Computed values

According to r²SCAN, Y<sub>3</sub>CoAg<sub>2</sub> (Cmmm) has a cell volume V (Z = 4) of 539.5 Å³.
At the AM05 level, Cu3Au-type PtCu<sub>3</sub> shows a volume of the conventional unit cell of 49.00 Å³, a number of atoms in the cell of 4 and a volume per atom of 12.25 Å³.
At the PBEsol level, Mg4La4Zn3CdIn4 (P-43m) shows a cell volume V (16 atoms) of 384.9 Å³.
According to PBE+U, Ba4Fe2O7 (P21/c) has a unit cell volume of 440.7 Å³ and a number of formula units Z of 2.
At the r²SCAN level, Cu3AsSe4 (I-42m) shows a conventional cell volume (16 atoms) of 342.2 Å³.
At the BLYP level, Sn<sub>3</sub>CdS<sub>4</sub> (Pm-3m) shows a volume of the unit cell (8 atoms) of 209.2 Å³.
According to r2SCAN+rVV10, MgBe<sub>5</sub>As<sub>2</sub>Se<sub>3</sub> (Imm2) has a volume of the unit cell (22 atoms) of 382.8 Å³ and a volume per atom of 17.40 Å³.
At the MACE-MPA-0 (machine-learned potential) level, A15 Zr<sub>3</sub>Au shows a cell volume (Z = 2) of 164.9 Å³ and a volume per atom of 20.61 Å³.
According to r²SCAN, ZnCu<sub>2</sub>SnTe<sub>3</sub>Se (Cm) has a unit cell volume (16 atoms) of 435.3 Å³.
At the r2SCANh level, Li3MgZn2As3 (Imm2) shows a volume of the conventional unit cell of 322.7 Å³, a number of formula units Z of 2 and a volume per atom of 17.93 Å³.
At the r²SCAN level, YCu2PbP2 (P-3m1) shows a unit-cell volume (Z = 1) of 113.1 Å³ and a volume per atom of 18.85 Å³.
According to r²SCAN, Nb<sub>3</sub>C<sub>4</sub> (Immm) has a unit-cell volume of 146.3 Å³, a number of formula units Z of 2 and a volume per atom of 10.45 Å³.